DFT results

Rb3KI8 (Cm) | PET-OMAD-S (machine-learned potential) | lowest zone-center optical phonon frequency (negative if imaginary): 14.73 cm⁻¹
KLi2P (Pmmn, orthorhombic) | PET-OMAD-S+D3(BJ) (machine-learned potential) | lowest zone-center optical phonon frequency (negative if imaginary): 93.11 cm⁻¹
Cu2CdGeSe2S2 (P1) | MACE-MPA-0 (machine-learned potential) | lowest zone-center optical phonon frequency (negative if imaginary): 61.11 cm⁻¹
Zn4O3S (I-42m, tetragonal), at 12 gigapascals | r2SCAN+D3(BJ) | lowest zone-center optical phonon frequency (negative if imaginary): 102.1 cm⁻¹ | orientationally averaged electronic relative permittivity εr,∞: 4.798 | n∞ (orientational average): 2.190